[r2SCAN meta-GGA] Sc4SiSe3 (P2/c): Sc–Si nearest-neighbor distance = 2.61 Å, Sc–Se nearest-neighbor distance = 2.72 Å
[r2SCAN meta-GGA] SnInCuS4 (I-4): mean atomic volume = 23.8 Å^3/atom